compound & space group & functional & remark & mean sound velocity (Debye average) [km s⁻¹] & fastest elastic wave speed in any crystal direction [km s⁻¹] & minimum sound velocity over all directions [km s⁻¹] & polycrystalline specific acoustic impedance ρv_L [MRayl] & Cahill minimum thermal conductivity κ$_{min}$ at 300 K [W/(m K)] \\
\hline
orthorhombic TiSnO$_4$ & Cmm2 & r²SCAN & - & 4.62 & 8.96 & 2.76 & 43.0 & 1.37 \\
orthorhombic Cs$_2$HgPb & Cmcm & r²SCAN+rVV10 & - & 0.89 & 2.03 & 0.41 & 10.4 & 0.15 \\
cubic Tm$_3$ScNi$_8$Sn$_4$ & Pm$\bar{3}$m & r²SCAN & metallic, and in good metals electrons carry most of the heat & 2.51 & 4.57 & 2.07 & 44.0 & 0.73 \\
orthorhombic DyWB$_4$ & Pbam & r²SCAN & - & 4.96 & 7.18 & 4.21 & 72.2 & 1.44 \\